First-principles data

Crystal  Space group  Method  Result
tetragonal SrBa₂SbN  P4/mmm, no. 123  r2SCAN+rVV10  elastic stiffness C11 93.8 GPa; elastic stiffness C12 16.2 GPa; elastic stiffness C13 23.4 GPa; elastic stiffness C33 94.5 GPa; elastic stiffness C44 35.8 GPa; elastic stiffness C66 23.0 GPa
monoclinic Ag₂SrGeF₈  P2/m, no. 10  r2SCAN meta-GGA  elastic stiffness C46 -3.2 GPa